Q: What does r2SCAN give for the ZrRhIr2PdAu(001) surface (C2/m) (remark: on (001), next to Au and Pd)?
A: The H2O dissociated-state energy with the fragments next to each other (r2SCAN meta-GGA) is 0.97 eV.

Q: What does r²SCAN+U+rVV10 shifted to the HSE06 gap give for C2H10CrN2O4 (P212121)?
A: The real part of the refractive index for E ∥ a at 589 nm is 1.79, the refractive index along the b axis at 589 nm is 1.78 and the n (E ∥ c, λ = 589 nm) is 1.80.

Task: estimate the r2SCAN result for the (103) facet of Ag-Zn compound Ag4Zn3 (I4/mmm).
Answer: surface energy γ 1.03 J/m^2

Q: What does r2SCAN give for YSc4S5 (yttrium scandium sulfide) (Immm)?
A: The mean Bader atomic volume of yttrium is 14.4 Å³, the mean Bader atomic volume of scandium is 11.0 Å³ and the mean Bader atomic volume of sulfur is 25.1 Å³.

Task: estimate the r²SCAN+rVV10 result for Y5AgTe4 (yttrium silver telluride) (I4/m).
Answer: E_f -1.30 eV/atom

Q: What does r²SCAN + spin-orbit coupling give for conduction electrons in CdPd3O4 (cadmium palladium oxide) (Pm-3n) (remark: The undoped crystal's own electrons and holes change the coefficient by 10 μV/K or more up to 10²¹ per cm³ at 300 K, up to 10²¹ at 600 K and up to 10²¹ at 900 K, and the second set's often at heavier doping and lower temperature too. Those values, of which some even have their sign reversed, hang on the overlap, and on giving electrons and holes the same relaxation time. r2SCAN can close a real gap)?
A: The 600 K Seebeck coefficient when doped to 1e+18 carriers per cubic centimeter is 17 μV/K, the 600 K Seebeck coefficient when doped to 1e+19 carriers per cubic centimeter is 16 μV/K, the 600 K Seebeck coefficient when doped to 1e+20 carriers per cubic centimeter is 5 μV/K and the 600 K Seebeck coefficient when doped to 1e+21 carriers per cubic centimeter is -56 μV/K.

Q: What does HSE06 give for Cs4ZnSnBi2Te2 (C2/m)?
A: The cell volume per atom is 47.2 Å^3/atom.

Q: What does r²SCAN+rVV10 give for RbAuI3 (rubidium gold iodide) (C2/m)?
A: The rubidium electric field gradient (V_zz) is -0.90 ×10²¹ V/m², the EFG asymmetry parameter η at the Rb site is 0.28, the Rb quadrupolar coupling constant C_Q (absolute value) is 2.92 MHz and the highest-frequency Rb NQR line is 1.48 MHz.

Q: What does r²SCAN+rVV10 give for Rb2TeS3 (P2_1/c)?
A: The E_f is -0.87 eV/atom.

Q: What does r2SCAN give for SrPd2Pt (R-3m)?
A: The reflectance at 450 nm is 53 %, the reflectance at 550 nm is 57 %, the reflectance at 633 nm is 57 % and the reflectance at 650 nm is 57 %.

Task: estimate the r2SCAN result for Ti2InC2 (titanium indium carbide) (I4/mmm).
Answer: D_calc 6.15 g cm⁻³, cohesive energy 5.88 eV/atom and electronic DOS g(E_F) 0.293 per eV per atom

Task: estimate the r2SCAN result for Pb3HfO8 (lead hafnium oxide) (P2).
Answer: D_calc 9.65 g cm⁻³, energy relative to competing phases 21 meV/atom and cohesive energy 4.78 eV/atom

Q: What does r2SCAN give for PdPt6Cu (P4/mmm)?
A: The real relative permittivity (n² − k²) at 633 nm is -22 and the imaginary part of the dielectric function at 633 nm is 23.

Task: estimate the HSE06 result for F-43m InP(110) on P-4m2 InGaAs2(100) [zincblende (110)] (remark: not checked against measurements).
Answer: barrier height for holes going from the film to the substrate -0.48 eV and barrier height for electrons going from the substrate to the film 0.32 eV

Q: What does optB86b-vdW give for PbBi2S4 (lead bismuth sulfide) (Pnma)?
A: The elastic modulus C33 is 86.9 GPa, the elastic modulus C44 is 37.6 GPa and the elastic modulus C66 is 25.5 GPa.

Task: estimate the r²SCAN+rVV10 result for BaSr2Te3 (P-3m1) (at 300 K).
Answer: median MFP of heat-carrying phonons 29 nm, median heat-carrier speed 1.7 km/s and median lifetime of heat-carrying phonons 15 ps

Task: estimate the r2SCAN result for CaGeSi (R-3m).
Answer: germanium 4s occupation number per atom 1.5, barycentre of the filled part of the Ge 4s band referenced to the Fermi energy -8.65 eV, germanium 4p occupation number per atom 3.1, barycentre of the filled part of the Ge 4p band referenced to the Fermi energy -2.99 eV, silicon 3p occupation number per atom 3.2 and barycentre of the filled part of the Si 3p band referenced to the Fermi energy -3.90 eV

Q: What does r2SCAN give for HfMoP (hafnium molybdenum phosphide) (P-62m)?
A: The total magnetic moment per atom is 0.00 μ_B/atom.

Q: What does HSE06 give for InAl4Sb4As (R3m)?
A: The calculated band gap is 0.49 eV.

Q: What does r²SCAN+rVV10 give for AgIn5Se8 (silver indium selenide) (P-42m) (remark: without LO-TO splitting)?
A: The highest-frequency Γ mode without LO–TO splitting is 235 cm-1.

Task: estimate the r2SCAN result for ZrNb2C2 (zirconium niobium carbide) (R-3m).
Answer: shear modulus μ 131 GPa and E-modulus 330 GPa

Task: estimate the r2SCAN result for Sr4Ca3Sn3N2 (strontium calcium tin nitride) (Cmmm).
Answer: ω_p 1.20 eV, √⟨v_F²⟩ 4.75 ×10⁵ m/s, ρλ 172 ×10⁻¹⁶ Ω m², lowest plasma frequency ω_p 0.45 eV, ħω_p (max) 1.61 eV and ρλ product along the best axis 97.0 ×10⁻¹⁶ Ω m²

Q: What does HISS give for the Sr-Ru-Ir-Ga compound SrRuIrGa2 (I-4m2)?
A: The electronic density of states near the Fermi level (within about 0.4 eV) is 0.507 states/eV per atom.

Q: What does r2SCAN give for La3Zn2Ge2 (Immm)?
A: The DOS at E_F is 0.43 per eV per atom.